Simulation summary

When n-type conduction in Mg2TiTa2N6 (space group C2/m) is calculated with r²SCAN + spin-orbit coupling (remark: The undoped crystal's own electrons and holes change the coefficient by 10 μV/K or more up to 10¹⁸ per cm³ at 900 K, and the second set's often at heavier doping and lower temperature too. Those values hang on the gap, and on giving electrons and holes the same relaxation time. r2SCAN usually makes a gap too narrow. HSE06 gives these bands a gap of 1.65 eV), the Seebeck coefficient (1e+18 cm⁻³ doping, 300 K) is -452 μV/K, the Seebeck coefficient (1e+19 cm⁻³ doping, 300 K) is -261 μV/K, the Seebeck coefficient (1e+20 cm⁻³ doping, 300 K) is -126 μV/K and the Seebeck coefficient (1e+21 cm⁻³ doping, 300 K) is -50 μV/K.

When GaSb3(PO4)6 (space group R3) (T/K = 300) is calculated with r²SCAN, the ω at 50% κ_ph accumulation (100 nm grains) is 62 cm-1 and the ω at 90% κ_ph accumulation (100 nm grains) is 210 cm-1.

When Li on Zn's site next to Na on Zn's site in wurtzite ZnO (space group P63mc) is calculated with PBE0 (remark: a level of Li_Zn–Na_Zn(0) may be missing; at or just beyond a band edge in HSE06), the acceptor level (0/1-) above E_v is 0.35 eV and the acceptor level (0/1-) below E_c is 2.86 eV.

When a vacant bismuth site in Bi3NbO7 (space group P-1) (Wyckoff position 2i (0.27, 0.54, 0.87), at the chemical potential limit that most favours the defect) is calculated with r²SCAN with HSE06 band edges (remark: By its imaginary polar vibration the perfect crystal would distort at 0 K, and these numbers are for the undistorted form), the E_f(q = +2, E_F = E_VBM) is 1.94 eV, the E_f(q = +1, E_F = E_VBM) is 2.58 eV and the E_f(q = -3, E_F = E_VBM) is 5.65 eV.

When Au5Zn3 (space group P4/mmm) (+1.5% (001) biaxial strain) is calculated with r²SCAN, the volume per atom is 16 Å³/atom.

When PaSiO4F (space group C2/m) is calculated with r²SCAN, the volume per atom is 14 Å³/atom.

We ran r²SCAN+U on Ac2MgCrO6 (space group P21/c) and found that its average chromium spin moment with its induced spin polarisation included is 2 Bohr magnetons.

When Sc2InAlC (space group P4/mmm) is calculated with r²SCAN, the orbital-resolved DOS at E_F for Sc 3d (eV⁻¹ per Sc atom) is 0.19, the orbital-resolved DOS at E_F for In 5s (eV⁻¹ per In atom) is 0.001, the orbital-resolved DOS at E_F for In 5p (eV⁻¹ per In atom) is 0.11, the orbital-resolved DOS at E_F for Al 3p (eV⁻¹ per Al atom) is 0.041 and the orbital-resolved DOS at E_F for C 2p (eV⁻¹ per C atom) is 0.039.

When Cu2GeS3 (space group Imm2) (-2.25% strain along [010], no Poisson relaxation) is calculated with vdW-DF-cx, the N(E) within ~0.2 eV of E_F is 0.091 states/eV per atom, the total energy per atom referenced to zero strain is 3.922 meV per atom and the uniaxial tensile stress (negative in compression) is -3.037 GPa.

We ran r²SCAN on Rb2PtF6 (space group P-3m1) (T/K = 300) and found that its median MFP of heat-carrying phonons is 6.8 nm, its median v_g (heat carriers) is 1.5 km/s and its median phonon scattering time for heat-carrying modes is 4.3 ps.

We ran r²SCAN+rVV10 on CdInSbS (space group R3m) and found that its shear modulus μ is 19.2 GPa, its E-modulus is 51.0 GPa, its Poisson ratio (ν) is 0.33, its density ρ is 5.28 g/cc, its bulk modulus under hydrostatic loading is 50.1 GPa and its universal elastic anisotropy index is 1.1.

When Cs3Pu2Cl7 (space group I4/mmm) is calculated with r²SCAN+rVV10, the net magnetic moment μ is 1.0 μB per atom.

When CsCaInCl6 (space group P312) is calculated with r²SCAN+rVV10, the electric field gradient (EFG) V_zz at chlorine nuclei is 10.4 ×10²¹ V/m², the electric field gradient asymmetry η at the chlorine nucleus is 0.38, the Cl NQCC (absolute value) is 20.6 MHz and the highest-frequency Cl NQR line is 10.6 MHz.

We ran PET-MAD-S 1.6+D3(BJ) (machine-learned potential) on a 2D sheet of Mo4S5Se2Te (space group Pm) (2 layers thick) and found that its cleaving energy is 0.4 J/m^2.

When C16H12Ag2N8 (space group P-1) is calculated with r²SCAN+rVV10 and r²SCAN, the frequency of the most intense IR-active phonon is 2229 cm-1, the IR intensity of the most intense mode is 1614 km/mol, the summed IR intensity ΣI_IR is 4528 km/mol and the ω_LO,max is 3119 cm-1.

We ran r²SCAN on KRhF6 (space group R-3) and found that its shear modulus μ is 10.9 GPa, its E-modulus is 27.7 GPa, its Poisson ratio (ν) is 0.27, its density ρ is 3.71 g/cc, its bulk modulus under hydrostatic loading is 20.3 GPa and its universal elastic anisotropy index is 0.45.

When HfTi3C2N2 (11-20) (space group R3m) (slab thickness = 7.7 Å) is calculated with optB86b-vdW (remark: doubtful: it includes the strain energy of another functional's geometry), the E_surf is 3.4 J/m^2.

We ran r²SCAN on Ca2MgZn4In3 (space group P-4m2) and found that its D(E_F) is 0.40 per eV per atom.

We ran r²SCAN on orthorhombic ZnSiN2 (temperature: 300) and found that its phonon thermal conductivity along the c axis at 300 K from r2SCAN Boltzmann transport calculations is 59.60 W/(m K).

We ran r²SCAN on L10 MnPd (space group P4/mmm) (T/K = 600) and found that its cubic force at classical thermal amplitudes (% of harmonic) is 22, its four-phonon percentage of the total scattering rate of heat-carrying phonons is 20 and its 100 × κ_C/(κ_P + κ_C) is 1.

When CoCu3Ga6 (space group P3m1) is calculated with revTPSS, the net magnetic moment μ is 0.0 μB per atom.

When Fr3PtO4 (space group I4/mmm) is calculated with r²SCAN + spin-orbit coupling, the m_orb(Pt) for M ∥ a is 0.154 Bohr magnetons and the m_orb(O) for M ∥ a is 0.003 Bohr magnetons.

We ran r²SCAN on Li2PbGeSe4 (space group I-42m) and found that its valence-band hole effective mass within the ab plane is 0.56 m_0 and its c-axis hole effective mass is 1.3 m_0.

When GePS (space group P222_1) is calculated with r²SCAN, the bulk elastic modulus is 20 GPa.